Within r²SCAN+rVV10, Tl2BaSnTe4 in I-42m is found to have a cell volume V (16 atoms) of 561.8 Å³.
Within r²SCAN+D4, B20 chromium monosilicide is found to have a cell volume V (8 atoms) of 97.44 Å³.
Within GGA-PBEsol, Ag2SiS3 in Cc is found to have a cell volume V (24 atoms) of 490.7 Å³.
Within r²SCAN+rVV10, KC3O4N3 in C2/m is found to have a cell volume V (44 atoms) of 523.2 Å³.
Ga4Bi3Sb in I4mm was studied in MS-B86bl, where its cell volume V equals 414.9 Å³ and its number of formula units Z equals 2.
Cu3AgZn2Si2S8 in C2 was studied in PET-MAD-S 1.6+D3(BJ) (machine-learned potential), where its cell volume V (Z = 2) equals 585.5 Å³.
Ru2CuAl6 in C2/c was studied in r²SCAN+SOC, where its cell volume V (36 atoms) equals 591.4 Å³.
Within MS1, Sr2OS in R-3m is found to have a cell volume V (hexagonal axes) of 269.0 Å³ and a number of atoms in the cell of 12.
SiSn in Imm2 was studied in AM05, where its cell volume V (8 atoms) equals 229.3 Å³.
La2NiPdO6 in P2_1/c was studied in r²SCAN, where its cell volume V equals 244.6 Å³ and its number of formula units Z equals 2.
RbAgC2 in P4/mmm was studied in LDA, where its cell volume V (4 atoms) equals 97.94 Å³ and its volume per atom equals 24.49 Å³.
Within HSEsol, SnGe3S4 in R3 is found to have a cell volume V (hexagonal axes) of 549.8 Å³ and a number of formula units Z of 3.